First-principles data

AgAu6In (#38) was studied in r²SCAN, where its zz component of the Ag electric-field-gradient tensor in its principal axis system equals 2.21 ×10²¹ V/m², its Ag quadrupolar asymmetry parameter ηQ equals 0.94, its zz component of the In electric-field-gradient tensor in its principal axis system equals -1.17 ×10²¹ V/m², its In quadrupolar asymmetry parameter ηQ equals 0.17, its absolute value of the nuclear quadrupole coupling constant of indium equals 21.9 MHz and its In NQR frequency ν_NQR (highest line) equals 3.63 MHz.

Within r²SCAN+rVV10, Ba2CdS6U (#12) is found to have a zz component of the Ba electric-field-gradient tensor in its principal axis system of -5.21 ×10²¹ V/m², a Ba quadrupolar asymmetry parameter ηQ of 0.72, an absolute value of the nuclear quadrupole coupling constant of barium of 29.7 MHz, a Ba NQR frequency ν_NQR (highest line) of 16.1 MHz, a zz component of the Cd electric-field-gradient tensor in its principal axis system of 1.81 ×10²¹ V/m² and a Cd quadrupolar asymmetry parameter ηQ of 0.44.

Within r²SCAN, Al10MgO16 (#160) is found to have a zz component of the Mg electric-field-gradient tensor in its principal axis system of 0.97 ×10²¹ V/m², a Mg quadrupolar asymmetry parameter ηQ of 0.00, an absolute value of the nuclear quadrupole coupling constant of magnesium of 4.66 MHz and a Mg NQR frequency ν_NQR (highest line) of 1.40 MHz.

Within r²SCAN, Cl2F4K2Rh (#139) is found to have a zz component of the K electric-field-gradient tensor in its principal axis system of 1.52 ×10²¹ V/m², a K quadrupolar asymmetry parameter ηQ of 0.00, an absolute value of the nuclear quadrupole coupling constant of potassium of 2.22 MHz, a K NQR frequency ν_NQR (highest line) of 1.11 MHz, a zz component of the Rh electric-field-gradient tensor in its principal axis system of -25.6 ×10²¹ V/m² and a Rh quadrupolar asymmetry parameter ηQ of 0.00.

Ti6GaC4 (Cmcm) was studied in r²SCAN, where its zz component of the Ga electric-field-gradient tensor in its principal axis system equals 4.42 ×10²¹ V/m², its Ga quadrupolar asymmetry parameter ηQ equals 0.03, its absolute value of the nuclear quadrupole coupling constant of gallium equals 18.3 MHz and its Ga NQR frequency ν_NQR (highest line) equals 9.14 MHz.

Within r²SCAN+rVV10, matlockite-type BrCeO is found to have a zz component of the O electric-field-gradient tensor in its principal axis system of -0.34 ×10²¹ V/m², an O quadrupolar asymmetry parameter ηQ of 0.07, an absolute value of the nuclear quadrupole coupling constant of oxygen of 0.212 MHz, an O NQR frequency ν_NQR (highest line) of 0.064 MHz, a zz component of the Br electric-field-gradient tensor in its principal axis system of -2.32 ×10²¹ V/m² and a Br quadrupolar asymmetry parameter ηQ of 0.53.

MgSO4·5H2O (#2) was studied in r²SCAN+rVV10, where its zz component of the S electric-field-gradient tensor in its principal axis system equals 0.77 ×10²¹ V/m², its S quadrupolar asymmetry parameter ηQ equals 0.79, its absolute value of the nuclear quadrupole coupling constant of sulfur equals 1.30 MHz and its S NQR frequency ν_NQR (highest line) equals 0.713 MHz.

Within r²SCAN, Mn3Rh4V (#47) is found to have a zz component of the V electric-field-gradient tensor in its principal axis system of 1.27 ×10²¹ V/m², a V quadrupolar asymmetry parameter ηQ of 0.25, an absolute value of the nuclear quadrupole coupling constant of vanadium of 1.60 MHz and a V NQR frequency ν_NQR (highest line) of 0.340 MHz.

NiPdSi2 (#26) was studied in r²SCAN, where its zz component of the Ni electric-field-gradient tensor in its principal axis system equals -1.08 ×10²¹ V/m², its Ni quadrupolar asymmetry parameter ηQ equals 0.99, its absolute value of the nuclear quadrupole coupling constant of nickel equals 4.23 MHz, its Ni NQR frequency ν_NQR (highest line) equals 2.44 MHz, its zz component of the Pd electric-field-gradient tensor in its principal axis system equals 2.88 ×10²¹ V/m² and its Pd quadrupolar asymmetry parameter ηQ equals 0.55.

Within r²SCAN, RhYZn2 (#63) is found to have a zz component of the Y electric-field-gradient tensor in its principal axis system of 5.09 ×10²¹ V/m², an Y quadrupolar asymmetry parameter ηQ of 0.87, a zz component of the Rh electric-field-gradient tensor in its principal axis system of 8.70 ×10²¹ V/m², a Rh quadrupolar asymmetry parameter ηQ of 0.20, a zz component of the Zn electric-field-gradient tensor in its principal axis system of 2.06 ×10²¹ V/m² and a Zn quadrupolar asymmetry parameter ηQ of 0.67.

Within r²SCAN, Fe2W (#227) is found to have a zz component of the W electric-field-gradient tensor in its principal axis system of 0.00 ×10²¹ V/m², a zz component of the Fe electric-field-gradient tensor in its principal axis system of -3.80 ×10²¹ V/m² and a Fe quadrupolar asymmetry parameter ηQ of 0.00.

AgP2 (#12) was studied in r²SCAN, where its zz component of the Ag electric-field-gradient tensor in its principal axis system equals -13.8 ×10²¹ V/m² and its Ag quadrupolar asymmetry parameter ηQ equals 0.22.

CrGeTi (#62) was studied in r²SCAN, where its zz component of the Ti electric-field-gradient tensor in its principal axis system equals 0.80 ×10²¹ V/m², its Ti quadrupolar asymmetry parameter ηQ equals 0.89, its absolute value of the nuclear quadrupole coupling constant of titanium equals 4.78 MHz, its Ti NQR frequency ν_NQR (highest line) equals 0.937 MHz, its zz component of the Cr electric-field-gradient tensor in its principal axis system equals -1.23 ×10²¹ V/m² and its Cr quadrupolar asymmetry parameter ηQ equals 0.02.

C3Nb4S3Ti2 (#15) was studied in r²SCAN, where its zz component of the Ti electric-field-gradient tensor in its principal axis system equals 1.23 ×10²¹ V/m², its Ti quadrupolar asymmetry parameter ηQ equals 0.06, its absolute value of the nuclear quadrupole coupling constant of titanium equals 7.33 MHz and its Ti NQR frequency ν_NQR (highest line) equals 1.57 MHz.

LaPt2In (P63/mmc) was studied in r²SCAN, where its zz component of the La electric-field-gradient tensor in its principal axis system equals -8.13 ×10²¹ V/m², its La quadrupolar asymmetry parameter ηQ equals 0.00, its absolute value of the nuclear quadrupole coupling constant of lanthanum equals 40.5 MHz, its La NQR frequency ν_NQR (highest line) equals 8.68 MHz, its zz component of the In electric-field-gradient tensor in its principal axis system equals 16.6 ×10²¹ V/m² and its In quadrupolar asymmetry parameter ηQ equals 0.00.

Within r²SCAN, AuIn4NiSr2 (#38) is found to have a zz component of the Ni electric-field-gradient tensor in its principal axis system of -2.07 ×10²¹ V/m², a Ni quadrupolar asymmetry parameter ηQ of 0.56, an absolute value of the nuclear quadrupole coupling constant of nickel of 8.11 MHz and a Ni NQR frequency ν_NQR (highest line) of 4.26 MHz.

Within r²SCAN+rVV10, F6HfSn (#13) is found to have a zz component of the Hf electric-field-gradient tensor in its principal axis system of -12.8 ×10²¹ V/m², a Hf quadrupolar asymmetry parameter ηQ of 0.15, an absolute value of the nuclear quadrupole coupling constant of hafnium of 1046 MHz, a Hf NQR frequency ν_NQR (highest line) of 224 MHz, a zz component of the Sn electric-field-gradient tensor in its principal axis system of -11.5 ×10²¹ V/m² and a Sn quadrupolar asymmetry parameter ηQ of 0.26.

Within r²SCAN+rVV10, C5H5NIBr (P-1) is found to have a zz component of the N electric-field-gradient tensor in its principal axis system of 1.93 ×10²¹ V/m², a N quadrupolar asymmetry parameter ηQ of 0.42, an absolute value of the nuclear quadrupole coupling constant of nitrogen of 0.954 MHz, a N NQR frequency ν_NQR (highest line) of 0.815 MHz, a zz component of the I electric-field-gradient tensor in its principal axis system of 8.78 ×10²¹ V/m² and an I quadrupolar asymmetry parameter ηQ of 0.13.

Within r²SCAN+rVV10, Ac3LaRb4S8 (#166) is found to have a zz component of the La electric-field-gradient tensor in its principal axis system of 5.58 ×10²¹ V/m², a La quadrupolar asymmetry parameter ηQ of 0.00, an absolute value of the nuclear quadrupole coupling constant of lanthanum of 27.8 MHz, a La NQR frequency ν_NQR (highest line) of 5.95 MHz, a zz component of the Ac electric-field-gradient tensor in its principal axis system of 15.6 ×10²¹ V/m² and an Ac quadrupolar asymmetry parameter ηQ of 0.18.

Within r²SCAN, Ir3Ni3Ru (#176) is found to have a zz component of the Ru electric-field-gradient tensor in its principal axis system of -1.64 ×10²¹ V/m² and a Ru quadrupolar asymmetry parameter ηQ of 0.00.

Within r²SCAN, IrTi2Zn5 (#55) is found to have a zz component of the Ti electric-field-gradient tensor in its principal axis system of 2.69 ×10²¹ V/m², a Ti quadrupolar asymmetry parameter ηQ of 0.03, an absolute value of the nuclear quadrupole coupling constant of titanium of 16.1 MHz and a Ti NQR frequency ν_NQR (highest line) of 3.44 MHz.

Cu2InMg2 (#127) was studied in r²SCAN, where its zz component of the Mg electric-field-gradient tensor in its principal axis system equals 1.02 ×10²¹ V/m², its Mg quadrupolar asymmetry parameter ηQ equals 0.60, its absolute value of the nuclear quadrupole coupling constant of magnesium equals 4.90 MHz, its Mg NQR frequency ν_NQR (highest line) equals 1.38 MHz, its zz component of the Cu electric-field-gradient tensor in its principal axis system equals -2.68 ×10²¹ V/m² and its Cu quadrupolar asymmetry parameter ηQ equals 0.96.

NiPd5 (#123) was studied in r²SCAN, where its zz component of the Ni electric-field-gradient tensor in its principal axis system equals 1.27 ×10²¹ V/m², its Ni quadrupolar asymmetry parameter ηQ equals 0.00, its absolute value of the nuclear quadrupole coupling constant of nickel equals 4.96 MHz and its Ni NQR frequency ν_NQR (highest line) equals 2.48 MHz.

Within r²SCAN, AsPd5Pt (#123) is found to have a zz component of the As electric-field-gradient tensor in its principal axis system of 2.23 ×10²¹ V/m², an As quadrupolar asymmetry parameter ηQ of 0.00, an absolute value of the nuclear quadrupole coupling constant of arsenic of 16.8 MHz and an As NQR frequency ν_NQR (highest line) of 8.40 MHz.